Calculated properties

| compound | space group | theory | result |
|---|---|---|---|
| C17H22O5S | P1 | r²SCAN+rVV10 | formation energy relative to the convex hull 178 meV per atom; cohesive energy (E_coh) 4.70 eV atom⁻¹; theoretical density 1.44 g/cc |
| NpNi | Fd-3m | r2SCAN | formation energy relative to the convex hull 0.0 meV per atom; cohesive energy (E_coh) 4.78 eV atom⁻¹; theoretical density 16.41 g/cc; E_form (SOC) -0.255 eV atom⁻¹ |
| K3OsO4(OH)2 | P2_1/m | r2SCAN | formation energy relative to the convex hull 0.0 meV per atom; cohesive energy (E_coh) 4.18 eV atom⁻¹; theoretical density 3.88 g/cc; E_form (SOC) -1.484 eV atom⁻¹ |
| C4H7N3O2 | P21/c | r²SCAN+rVV10 | formation energy relative to the convex hull 94 meV per atom; cohesive energy (E_coh) 4.65 eV atom⁻¹; theoretical density 1.62 g/cc |
| Ge7Si9 | P1 | r2SCAN | formation energy relative to the convex hull 8 meV per atom; cohesive energy (E_coh) 4.31 eV atom⁻¹; theoretical density 3.73 g/cc |
| LiGe2N3 | Cmc2_1 | r2SCAN | formation energy relative to the convex hull 0.0 meV per atom; cohesive energy (E_coh) 4.40 eV atom⁻¹; theoretical density 4.86 g/cc |
| lead(IV) sulfide | Pa-3 | r²SCAN+rVV10 | formation energy relative to the convex hull 73 meV per atom; cohesive energy (E_coh) 3.46 eV atom⁻¹; theoretical density 5.52 g/cc; E_form (SOC) -0.298 eV atom⁻¹ |
| Tl3Bi3PaS8 | R-3m | r²SCAN+rVV10 | formation energy relative to the convex hull 25 meV per atom; cohesive energy (E_coh) 3.84 eV atom⁻¹; theoretical density 6.73 g/cc; E_form (SOC) -0.671 eV atom⁻¹ |